At the DFT (PBEsol) level, rhombohedral InAl4AsSb4 (#160) (+1.5% [11-20] uniaxial strain) shows a lowest optical phonon at the zone centre (negative if imaginary) of 29.45 cm⁻¹.
At the r2SCAN meta-GGA level, rhombohedral titanium nitride Ti2N (#166) shows a net moment of 0.00 μB per atom.
According to r2SCAN+U, orthorhombic CoMnFe2V2O10 (#26) has an energy of formation of -1.98 eV per atom.
According to r2SCAN meta-GGA, CsAc2F7 (Cmmm) has an energy above hull of 110 meV/atom, a cohesive energy of 5.52 eV/atom, a density of 5.13 g/cm³ and a formation energy with spin-orbit coupling of -4.132 eV/atom.
At the HSE06 hybrid DFT level, monoclinic Cr2Ag2SbS6 (#12) shows a computed widest gap near the Fermi level of 0.650 eV, a computed gap between filled and empty levels of 0.650 eV and a largest spin moment on one atom of 2.882 μB.
According to HSE06 with spin–orbit coupling, chalcopyrite AgInTe2 has a undoped Seebeck coefficient (a, 600 K) of -447 μV/K, a undoped Seebeck coefficient (a, 900 K) of -289 μV/K, a undoped Seebeck coefficient (c, 600 K) of -438 μV/K and a undoped Seebeck coefficient (c, 900 K) of -285 μV/K.
At the r2SCAN meta-GGA level, tetragonal intermetallic Mg3HfPd4 (#139) shows an interband ε2 (3 eV) of 10 and an interband ε2 (5 eV) of 5.3.
At the LAK level, GaB4As3PSb (P1) shows a computed band gap of 1.42 eV.
At the HSE06 hybrid DFT level, a Pt-vacancy complex (VSi–PtSi) in Si shows a net spin moment (charge -2) of 0 μB.
According to r2SCAN+rVV10, monoclinic K2Au2P2Se6 (#12) has an elastic constant (C46) of 3.2 GPa.
According to HSE06 hybrid DFT, a pair made of interstitial F and C incorporated on the O sublattice (F_i–C_O) in alpha-quartz SiO2 (#154) (remark: C_O–F_i can rearrange into a lower defect; F_i can rearrange into a lower defect) has a binding energy (positive if they attract) (Fermi level at mid-gap) of 2.62 eV and a binding energy (positive if they attract) (between neutral defects) of 4.46 eV.
At the r2SCAN+U+rVV10 level, tetragonal potassium vanadium chloride KVCl4 (#82) shows a computed least direct gap of 2.27 eV.